DFT results

Within r2SCAN, Rb2LaGdO4 (space group P-3m1) is found to have an electron effective mass m_n* (density of states) of 1.1 m₀, an effective density of states in the conduction band at 300 K of 2.7e+19 per cm³, a gap to the next-higher conduction band in the same spin channel of 0.06 eV, an effective mass of holes of 7.2 m₀, a hole DOS effective mass of 8.4 m₀ and a valence band effective density of states N_v at 300 K of 6.1e+20 per cm³. Within r²SCAN+rVV10, RbTlPaCl6 (space group P-31c) is found to have an electron effective mass m_n* (density of states) of 15 m₀, an effective density of states in the conduction band at 300 K of 1.4e+21 per cm³, a gap to the next-higher conduction band in the same spin channel of 0.00 eV, an energy of the opposite-spin conduction band minimum above the CBM of 0.32 eV, a hole DOS effective mass of 21 m₀ and a valence band effective density of states N_v at 300 K of 2.5e+21 per cm³.